Calculated properties

crystal  system  method  remark  result
amorphous MgAl2O4  O vacancy, mean over sites  hybrid DFT (HSE06)  this method missed its lab check; a learned potential made the glass  vertical (Franck–Condon) -1 → 0 transition level above the VBM 3.49 eV; -1 → 0 charge transition level below the conduction band bottom, atoms fixed in the relaxed structure of charge state -1 1.72 eV; vertical (Franck–Condon) -2 → -1 transition level above the VBM 3.66 eV; -2 → -1 charge transition level below the conduction band bottom, atoms fixed in the relaxed structure of charge state -2 1.57 eV
amorphous InGaZnO4  Tl on In's site, mean over sites  hybrid DFT (HSE06)  this method missed its lab check; a learned potential made the glass  vertical (Franck–Condon) -1 → 0 transition level above the VBM 1.75 eV; -1 → 0 charge transition level below the conduction band bottom, atoms fixed in the relaxed structure of charge state -1 0.94 eV; vertical (Franck–Condon) -2 → -1 transition level above the VBM 1.42 eV; -2 → -1 charge transition level below the conduction band bottom, atoms fixed in the relaxed structure of charge state -2 1.27 eV
non-crystalline AlNO (atomic ratio Al:N:O = 42.9:14.3:42.9)  electrons trapped by the film itself, average over sites  hybrid DFT (HSE06)  this method missed its lab check in oxides; a learned potential made the glass; only 1 of 6 sites gave a value  vertical (Franck–Condon) -1 → -2 transition level above the VBM 5.65 eV; -1 → -2 charge transition level below the conduction band bottom, atoms fixed in the relaxed structure of charge state -1 -1.05 eV
non-crystalline AlN (atomic ratio Al:N = 50:50)  Co(Al), average over sites  hybrid DFT (HSE06)  this method missed its lab check in oxides; a learned potential made the glass  vertical (Franck–Condon) +1 → 0 transition level above the VBM 1.59 eV; +1 → 0 charge transition level below the conduction band bottom, atoms fixed in the relaxed structure of charge state +1 1.96 eV; vertical (Franck–Condon) 0 → -1 transition level above the VBM 1.96 eV; 0 → -1 charge transition level below the conduction band bottom, atoms fixed in the relaxed structure of charge state 0 1.56 eV; vertical (Franck–Condon) -1 → 0 transition level above the VBM 0.45 eV; -1 → 0 charge transition level below the conduction band bottom, atoms fixed in the relaxed structure of charge state -1 3.02 eV
non-crystalline ZrAlO (atomic ratio Zr:Al:O = 18.2:18.2:63.6)  Hf(Zr), average over sites  hybrid DFT (HSE06)  this method missed its lab check; a learned potential made the glass; only 2 of 6 sites gave a value  vertical (Franck–Condon) -1 → 0 transition level above the VBM 3.64 eV; -1 → 0 charge transition level below the conduction band bottom, atoms fixed in the relaxed structure of charge state -1 1.38 eV
non-crystalline Si3N4  Ag(Si), average over sites  hybrid DFT (HSE06)  this method missed its lab check in oxides; a learned potential made the glass  vertical (Franck–Condon) 0 → -1 transition level above the VBM 1.82 eV; 0 → -1 charge transition level below the conduction band bottom, atoms fixed in the relaxed structure of charge state 0 2.40 eV; vertical (Franck–Condon) -1 → -2 transition level above the VBM 2.51 eV; -1 → -2 charge transition level below the conduction band bottom, atoms fixed in the relaxed structure of charge state -1 1.76 eV; vertical (Franck–Condon) -2 → -3 transition level above the VBM 3.21 eV; -2 → -3 charge transition level below the conduction band bottom, atoms fixed in the relaxed structure of charge state -2 1.06 eV